First-principles data

## FeTa4Te4 [Pbam]
r2SCAN+rVV10 results
E_hull: 0.0 meV atom⁻¹
cohesive energy E_c: 5.75 eV atom⁻¹
N(E_F): 0.25 per eV per atom
band value of the electronic specific heat coefficient: 5.40 mJ/(mol K²)
mass per unit volume: 9.11 g/cm³
formation energy E_f calculated with spin–orbit coupling (SOC): -0.384 eV atom⁻¹

## CaLa2Cu4Si4 [Immm]
r²SCAN results
E_hull: 11 meV atom⁻¹
cohesive energy E_c: 4.60 eV atom⁻¹
N(E_F): 0.40 per eV per atom
band value of the electronic specific heat coefficient: 10.3 mJ/(mol K²)
mass per unit volume: 5.43 g/cm³

## LaGdS₂ [R3̄m, rhombohedral]
r²SCAN results
E_hull: 6 meV atom⁻¹
cohesive energy E_c: 5.81 eV atom⁻¹
N(E_F): 0.53 per eV per atom
band value of the electronic specific heat coefficient: 5.00 mJ/(mol K²)
mass per unit volume: 6.33 g/cm³

## La₅Si₃C [P6₃/mcm, hexagonal]
r²SCAN results
E_hull: 101 meV atom⁻¹
cohesive energy E_c: 5.15 eV atom⁻¹
N(E_F): 0.96 per eV per atom
band value of the electronic specific heat coefficient: 20.34 mJ/(mol K²)
mass per unit volume: 5.39 g/cm³

## Ti₁₀GeBi₆ [P3̄1m, trigonal]
r²SCAN results
E_hull: 69 meV atom⁻¹
cohesive energy E_c: 4.05 eV atom⁻¹
N(E_F): 0.65 per eV per atom
band value of the electronic specific heat coefficient: 26.2 mJ/(mol K²)
mass per unit volume: 8.97 g/cm³
formation energy E_f calculated with spin–orbit coupling (SOC): -0.226 eV atom⁻¹

## YHf3Al8 [R3m]
r²SCAN results
E_hull: 30 meV atom⁻¹
cohesive energy E_c: 4.83 eV atom⁻¹
N(E_F): 0.36 per eV per atom
band value of the electronic specific heat coefficient: 10.2 mJ/(mol K²)
mass per unit volume: 6.52 g/cm³
formation energy E_f calculated with spin–orbit coupling (SOC): -0.499 eV atom⁻¹

## Hf₆RhAl₂ [P6̄2m, hexagonal]
r²SCAN results
E_hull: 0.0 meV atom⁻¹
cohesive energy E_c: 6.09 eV atom⁻¹
N(E_F): 0.89 per eV per atom
band value of the electronic specific heat coefficient: 18.81 mJ/(mol K²)
mass per unit volume: 11.37 g/cm³
formation energy E_f calculated with spin–orbit coupling (SOC): -0.455 eV atom⁻¹

## TiNbS₄ [P2/m, monoclinic]
r2SCAN+rVV10 results
E_hull: 33 meV atom⁻¹
cohesive energy E_c: 5.34 eV atom⁻¹
N(E_F): 0.38 per eV per atom
band value of the electronic specific heat coefficient: 5.34 mJ/(mol K²)
mass per unit volume: 3.74 g/cm³

## Y₂Sc₂BCl₅ [C2/m, monoclinic]
r²SCAN results
E_hull: 21 meV atom⁻¹
cohesive energy E_c: 4.82 eV atom⁻¹
N(E_F): 0.37 per eV per atom
band value of the electronic specific heat coefficient: 8.7 mJ/(mol K²)
mass per unit volume: 3.27 g/cm³

## RhSb2 [Pnnm]
r²SCAN results
E_hull: 20 meV atom⁻¹
cohesive energy E_c: 3.99 eV atom⁻¹
N(E_F): 0.23 per eV per atom
band value of the electronic specific heat coefficient: 1.62 mJ/(mol K²)
mass per unit volume: 8.62 g/cm³
formation energy E_f calculated with spin–orbit coupling (SOC): -0.481 eV atom⁻¹
expt.: RhSb2 (P21/c): density = 8.89 g/cm³ (X-ray density)

## Ni6Ga3Al [P21/m]
r²SCAN results
E_hull: 49 meV atom⁻¹
cohesive energy E_c: 4.38 eV atom⁻¹
N(E_F): 0.58 per eV per atom
band value of the electronic specific heat coefficient: 13.7 mJ/(mol K²)
mass per unit volume: 8.45 g/cm³

## Sr₂Ni₃IrSb₄ [P4̄m2, tetragonal]
r²SCAN results
E_hull: 47 meV atom⁻¹
cohesive energy E_c: 4.04 eV atom⁻¹
N(E_F): 0.66 per eV per atom
band value of the electronic specific heat coefficient: 15.4 mJ/(mol K²)
mass per unit volume: 8.15 g/cm³
formation energy E_f calculated with spin–orbit coupling (SOC): -0.548 eV atom⁻¹

## V₉Mn₄Ru₁₁ [Cmmm, orthorhombic]
r²SCAN results
E_hull: 5 meV atom⁻¹
cohesive energy E_c: 5.50 eV atom⁻¹
N(E_F): 0.51 per eV per atom
band value of the electronic specific heat coefficient: 29.0 mJ/(mol K²)
mass per unit volume: 9.14 g/cm³

## PdPt5Sn2 [Pbam]
r²SCAN results
E_hull: 0.0 meV atom⁻¹
cohesive energy E_c: 5.30 eV atom⁻¹
N(E_F): 0.28 per eV per atom
band value of the electronic specific heat coefficient: 5.28 mJ/(mol K²)
mass per unit volume: 16.86 g/cm³
formation energy E_f calculated with spin–orbit coupling (SOC): -0.386 eV atom⁻¹

## ScAgAs₂ [P4/nmm, tetragonal]
r²SCAN results
E_hull: 112 meV atom⁻¹
cohesive energy E_c: 3.84 eV atom⁻¹
N(E_F): 0.25 per eV per atom
band value of the electronic specific heat coefficient: 2.36 mJ/(mol K²)
mass per unit volume: 6.71 g/cm³

## Hf₂TiNbN [P4/mmm, tetragonal]
r²SCAN results
E_hull: 79 meV atom⁻¹
cohesive energy E_c: 6.51 eV atom⁻¹
N(E_F): 0.57 per eV per atom
band value of the electronic specific heat coefficient: 6.75 mJ/(mol K²)
mass per unit volume: 10.3 g/cm³
formation energy E_f calculated with spin–orbit coupling (SOC): -0.790 eV atom⁻¹